DFT results

| Formula | Symmetry | Functional | Result | experiment |
|---|---|---|---|---|
| cubic diamond (carbon) | - | PBEsol | calculated band gap 4.12 eV | band gap 5.45 eV (diamond, undoped) |
| tetragonal Ta₂SrKO₆ | No. 123 | r2SCAN+rVV10, for the best-conducting or the mean polarisation | energy of the lowest plasmon for the best-conducting or the mean polarisation 1.97 eV | - |
| hexagonal Rh₄Ru₃B₃ | No. 186 | r2SCAN | density 10.83 g/cm³; energy above competing phases 93 meV/atom; cohesive energy 6.11 eV/atom; states at Fermi level 1.09 per eV per atom | - |
| C15 NaAu₂ | - | PET-OMAD-S (machine-learned potential) | shear modulus (Hill average) 29.65 GPa; Young's modulus (Hill average) 79.48 GPa; elastic constant C11 110.4 GPa; elastic constant C12 69.22 GPa; elastic constant C44 37.88 GPa; Poisson's ratio (Hill average) 0.340 | - |